Formula  Space group  Theory  Result  experiment
Li2MnZr2I12  P312, no. 149  r2SCAN+rVV10  mass per unit volume 5.06 g/cm^3; energy above the lowest-energy combination of other phases 58 meV per atom; E_coh 3.16 eV/atom  -
Mn8Al7Si9  P4mm, no. 99  DFT (r2SCAN)  mass per unit volume 5.15 g/cm^3; energy above the lowest-energy combination of other phases 21 meV per atom; E_coh 4.16 eV/atom; density of states at the Fermi level 0.26 per eV per atom  -
KNaGdTaO5  P4/nmm, no. 129  DFT (r2SCAN)  mass per unit volume 6.05 g/cm^3; E_coh 6.09 eV/atom  -
PbGaSiH  P3m1  DFT-PBEsol  mass per unit volume 7.143 g/cm^3; mean nearest-neighbour distance 2.091 Å; a-axis lattice constant 4.126 Å; lattice parameter c 4.824 Å; mean bond length between the Pb site and its 3 nearest neighbours 2.439 Å  -
Li2SrSnS4  I-42m  r2SCAN+rVV10  mass per unit volume 3.28 g/cm^3; E_coh 4.06 eV/atom  density = 3.296 g/cm³ (tetragonal, calculated from X-ray cell)
K8Cu3O8  C2/m  DFT (r2SCAN)  mass per unit volume 2.73 g/cm^3; energy above the lowest-energy combination of other phases 87 meV per atom; E_coh 3.29 eV/atom  -
Cs2PdBr4Cl2  I4/mmm, no. 139  r2SCAN+rVV10  mass per unit volume 4.46 g/cm^3; energy above the lowest-energy combination of other phases 3 meV per atom; E_coh 2.90 eV/atom  -
K2Cd(N3)4  C222  DFT (r2SCAN)  mass per unit volume 2.23 g/cm^3; energy above the lowest-energy combination of other phases 273 meV per atom; E_coh 3.85 eV/atom  -
calcium hydride bromide (CaHBr)  R-3m, no. 166  r2SCAN+rVV10  mass per unit volume 2.99 g/cm^3; E_coh 3.46 eV/atom  CaHBr (PbFCl type, P4/nmm): density = 3.41 g/cm³
GdAuGa  Pnma, no. 62  DFT (r2SCAN)  mass per unit volume 11.17 g/cm^3; E_coh 4.28 eV/atom; density of states at the Fermi level 0.47 per eV per atom  -
BaPdAs  P63/mmc, no. 194  r2SCAN+rVV10  mass per unit volume 6.85 g/cm^3; energy above the lowest-energy combination of other phases -39 meV per atom; E_coh 4.31 eV/atom; density of states at the Fermi level 0.62 per eV per atom  -
TbZrS2  R-3m, no. 166  DFT (r2SCAN)  mass per unit volume 6.71 g/cm^3; energy above the lowest-energy combination of other phases 152 meV per atom; density of states at the Fermi level 0.45 per eV per atom  -
MgZrOsSn  F-43m, no. 216  DFT (r2SCAN)  mass per unit volume 9.87 g/cm^3; E_coh 5.00 eV/atom  -
AgZnF4  P21/c  r2SCAN+rVV10  mass per unit volume 5.80 g/cm^3; energy above the lowest-energy combination of other phases 19 meV per atom; E_coh 3.36 eV/atom  -
TlSnCl5  C2/m, no. 12  r2SCAN+rVV10  mass per unit volume 4.38 g/cm^3; energy above the lowest-energy combination of other phases 5 meV per atom; E_coh 3.03 eV/atom  -
Tl2BaTe2O8  R-3m, no. 166  DFT-PBE  mass per unit volume 6.03 g/cm^3; energy above the lowest-energy combination of other phases 55 meV per atom; E_coh 3.96 eV/atom  -
Li2YGa  Fm-3m  DFT-PBE  mass per unit volume 3.97 g/cm^3; energy above the lowest-energy combination of other phases 47 meV per atom; E_coh 2.80 eV/atom; density of states at the Fermi level 0.21 per eV per atom  -
LiCuGa2Se4  I-4  DFT (r2SCAN)  mass per unit volume 4.87 g/cm^3; energy above the lowest-energy combination of other phases 5 meV per atom; E_coh 3.47 eV/atom  -
KNa2HS2  P63mc  DFT (r2SCAN)  mass per unit volume 1.79 g/cm^3; energy above the lowest-energy combination of other phases 47 meV per atom; E_coh 2.92 eV/atom  -
LuRu3Si2  P6/mmm, no. 191  DFT (r2SCAN)  mass per unit volume 9.43 g/cm^3; energy above the lowest-energy combination of other phases 116 meV per atom; E_coh 6.08 eV/atom; density of states at the Fermi level 0.59 per eV per atom  -
Li2NiSb  F-43m, no. 216  DFT (r2SCAN)  mass per unit volume 5.67 g/cm^3; energy above the lowest-energy combination of other phases 63 meV per atom; E_coh 3.06 eV/atom; density of states at the Fermi level 0.39 per eV per atom  -
Mo3Se2S4  C2/c  DFT (r2SCAN)  mass per unit volume 5.29 g/cm^3; energy above the lowest-energy combination of other phases -1 meV per atom; E_coh 4.65 eV/atom  -
BiAuSe2  R-3m, no. 166  r2SCAN+rVV10  mass per unit volume 7.40 g/cm^3; E_coh 3.09 eV/atom  -
zinc tungstate (ZnWO4)  P2/c, no. 13  r2SCAN+rVV10  mass per unit volume 8.00 g/cm^3; energy above the lowest-energy combination of other phases -74 meV per atom; E_coh 5.76 eV/atom  density = 7.87 g/cm³
Li2PdPtH2  P4/mmm, no. 123  vdW-DF-cx  mass per unit volume 8.96 g/cm^3; energy above the lowest-energy combination of other phases 32 meV per atom; density of states at the Fermi level 0.21 per eV per atom  -
ThCuGeP  P4/nmm, no. 129  DFT (r2SCAN)  mass per unit volume 8.63 g/cm^3; energy above the lowest-energy combination of other phases 55 meV per atom; E_coh 5.10 eV/atom; density of states at the Fermi level 0.12 per eV per atom  -
HfBeBi  Cmcm  r2SCAN+rVV10  mass per unit volume 10.56 g/cm^3; E_coh 4.66 eV/atom; density of states at the Fermi level 0.318 per eV per atom  -
NaBaIrH6  F-43m  DFT (r2SCAN)  mass per unit volume 5.05 g/cm^3; energy above the lowest-energy combination of other phases -27 meV per atom; E_coh 3.32 eV/atom  -
CaTeF6  P1, no. 1  r2SCAN+rVV10  mass per unit volume 4.11 g/cm^3; energy above the lowest-energy combination of other phases 33 meV per atom; E_coh 4.25 eV/atom  -
SrRh3B2  P6/mmm, no. 191  DFT (r2SCAN)  mass per unit volume 8.56 g/cm^3; density of states at the Fermi level 0.20 per eV per atom  -
K2As3  Fmmm, no. 69  DFT-PBE  mass per unit volume 3.03 g/cm^3; E_coh 2.55 eV/atom  -
silver iodide (AgI)  P63/mmc, no. 194  r2SCAN+D4  mass per unit volume 5.59 g/cm^3; energy above the lowest-energy combination of other phases 117 meV per atom  AgI (α, hexagonal, P63mc): density = 5.683 g/cm³ (293 K)